compound & symmetry & functional & result \\
\hline
Ti$_{2}$CdPb & Pmmm & WC & volume of the unit cell (4 atoms) 76.90 Å³ \\
HfCoBC & P4/nmm & r²SCAN & unit cell volume (8 atoms) 82.48 Å³ \\
VCo$_{3}$Al$_{2}$ & P4/mmm & PBEsol & volume of the unit cell (Z = 1) 68.62 Å³ \\
HfNbC$_{2}$ & R$\bar{3}$m & r²SCAN & volume of the conventional unit cell (hexagonal axes, 12 atoms) 141.7 Å³ \\
CuAl$_{2}$S$_{4}$ & P$\bar{4}$2m & r²SCAN & unit cell volume (Z = 1) 141.3 Å³ \\
HgZn$_{4}$STe$_{4}$ & R3m & r²SCAN+D3(BJ) & conventional cell volume (hexagonal axes) 824.3 Å³; number of formula units Z 3 \\
InB$_{5}$Sb$_{6}$ & P3m1 & r²SCAN+SOC & unit cell volume 252.3 Å³; number of formula units Z 1; volume per atom 21.02 Å³ \\
Nb$_{6}$PdRh & Pm$\bar{3}$ & PET-OMAD-S (machine-learned potential) & cell volume V (Z = 1) 134.4 Å³ \\
TaNbW$_{2}$Mo$_{2}$ & Amm2 & PBEsol & unit cell volume 193.3 Å³; number of formula units Z 2 \\
ScCo$_{2}$Sn$_{3}$ & P$\bar{4}$m2 & r²SCAN & unit cell volume (Z = 1) 115.1 Å³ \\
NbVCSi & R3m & r²SCAN & volume of the unit cell (hexagonal axes) 154.3 Å³; number of atoms in the cell 12 \\
ScBiSb$_{2}$ & R$\bar{3}$m & r²SCAN+rVV10 & cell volume V (hexagonal axes, Z = 3) 343.0 Å³ \\
TiTa & Pmmn & HSE06 & unit cell volume (8 atoms) 141.5 Å³ \\
KLuO$_{2}$ & P6$_{3}$/mmc & PBE & unit cell volume (8 atoms) 125.3 Å³; volume per atom 15.66 Å³ \\
SrBi2Ta2O9 & I4/mmm & r²SCAN+rVV10 & unit cell volume 371.6 Å³; number of atoms in the cell 28; volume per atom 13.27 Å³ \\
GaBiSe2Te & P3m1 & rev-vdW-DF2 & volume of the unit cell (Z = 1) 135.6 Å³; volume per atom 27.12 Å³ \\